Computed values

* Cd2AlCr3S8 in R-3m, No. 166: PET-OMat-S (machine-learned potential) unit cell volume (hexagonal axes) 826.2 Å³, number of formula units Z 3
* Ag2InGaTe2Se2 in C2, No. 5: r2SCAN+rVV10 unit cell volume 461.8 Å³, number of formula units Z 2
* rock-salt hafnium carbide: SCAN unit cell volume 98.24 Å³, number of atoms in the cell 8
* B2 LaIn: r²SCAN unit cell volume 62.08 Å³, number of formula units Z 1, volume per atom 31.04 Å³
* RbWO3 in Pm-3m, No. 221: r²SCAN unit cell volume (5 atoms) 62.45 Å³
* wurtzite gallium phosphide in P63mc, No. 186: GGA-PBE unit cell volume (Z = 2) 84.10 Å³
* Cs2ReI6 in Fm-3m, No. 225: r2SCAN+rVV10 unit cell volume 1480 Å³, number of formula units Z 4
* V8Ta in I4/mmm, No. 139: r²SCAN unit cell volume (Z = 2) 249.9 Å³
* Rh3InN in Pm-3m: GGA-PBEsol unit cell volume 67.10 Å³, number of formula units Z 1
* B1 lithium chloride: LDA unit cell volume 123.2 Å³, number of formula units Z 4
* trigonal selenium: rev-vdW-DF2 unit cell volume (3 atoms) 75.65 Å³, volume per atom 25.22 Å³
* Hf2ZrNbO8 in Amm2: GGA-PBEsol unit cell volume (Z = 2) 258.1 Å³